Calculated properties

GGA-PBE run on hexagonal Pt2Cu3Al3 (P-6m2) finished: unit cell volume (8 atoms) = 120.9 Å³
r²SCAN run on tetragonal BaAc3Mn4O12 (I4/mmm) finished: volume of the conventional unit cell = 492.4 Å³, number of atoms in the cell = 40, volume per atom = 12.31 Å³
LDA run on tetragonal TaCo2Cu (P4/mmm) finished: cell volume (Z = 1) = 46.32 Å³
LDA run on ZnBeSe2 (I-42d) finished: unit cell volume (16 atoms) = 300.7 Å³